Computed values

PET-OMAD-S (machine-learned potential) run on half-Heusler NbRuSb (F-43m) finished: longitudinal speed of sound in a polycrystal = 5.217 km/s, transverse speed of sound in a polycrystal = 2.587 km/s, elastic Debye temperature = 323.2 K